Calculated properties

Task: estimate the HSE06, on the structure from r2SCAN+U result for Fe₂O(PO₄) (space group C2/c, no. 15).
Answer: electronic permittivity in HSE06 7.68